Calculated properties

r2SCAN predicts that the F_O defect in a-Al₂₈.₅₇Mg₁₄.₂₉O₅₇.₁₄ (at.%) (mean across sites) (remark: the same calculation in HSE06 failed its lab check; a learned potential made the glass) has an ε(+/0) − Ev of 4.24 eV, an acceptor ionization energy (0/-) of 3.54 eV and an ε(+/-) − Ev of 3.89 eV.
r2SCAN gives CaLaO(BO₃) in Pnma a hull distance of 29 meV per atom, a cohesive energy of the solid of 6.66 eV per atom and a D_calc of 4.18 g/cm³.
r2SCAN+U gives K₂Co(SO₄)₂·6H₂O Tutton's salt an elastic stiffness constant C46 of -0.2 GPa.
r2SCAN gives LaPdZn₄ in Pmma a formation energy of -0.41 eV per atom.
r2SCAN+rVV10 with HSE06 band edges predicts that monolayer WSSe (Se side down) on Cu(111) (remark: this method failed a lab check: a barrier's change between two contacts, against spectra) has a Schottky barrier Φn of 0.763 eV and a Schottky barrier Φp of 1.167 eV.
r2SCAN predicts that ZrTaB₃ in Cmcm has an unscreened Drude plasma energy of 4.19 eV, a minimum unscreened ħω_p over polarizations of 3.87 eV, a lowest volume plasmon energy Ep of 22.19 eV, a total solar absorptance of an opaque surface of 44 %, a daylight transmission at 10 nm thickness of 22 % and a bandwidth of hyperbolic dispersion of 0.00 eV.
r2SCAN predicts that tin-119 Mössbauer spectra of Au₉Sn in C2/m has a Sn isomer shift relative to CaSnO₃ or SnO₂ of 2.27 mm/s, a quadrupole splitting (QS) at the Sn site of 0.20 mm/s, an EFG Vzz (Sn) of 2.07 ×10²¹ V/m² and a tin electric field gradient (EFG) asymmetry parameter of 0.98.
r2SCAN+rVV10 predicts that Ba₂ZnN in Pnma has an absolute value of the nuclear quadrupole coupling constant of nitrogen of 0.680 MHz and a max. NQR freq. (N) of 0.669 MHz.
r2SCAN+rVV10 predicts that monolayer CaFI stacked on monolayer WSi₂N₄ has an interlayer adhesion energy of 14.2 meV/Å², a d_int of 3.57 Å and an interface dipole of 0.0433 eV.
r2SCAN+rVV10 gives LaSiTe3 in P21/c an average volume of lanthanum atoms by Bader partitioning of 23.9 Å^3, an average volume of silicon atoms by Bader partitioning of 15.4 Å^3 and an average volume of tellurium atoms by Bader partitioning of 40.4 Å^3.
r2SCAN with HSE06 band edges predicts that the Hᵢ defect in Ca₃Al₃NbSi₂O₁₄ in P321 has a spectral width of the emission at T = 300 K (h⁺ capture, initial q = 0) of 0.79 eV.
rev-vdW-DF2 predicts that NbW₃S₇Se in P3m1 (at p = 2 GPa) has an atomic volume of 17.9 Å³ per atom.